First-principles data

PET-OMAD-S (machine-learned potential) predicts that MgIn2SnS4 in I-42m has a unit cell volume (Z = 2) of 377.7 Å³.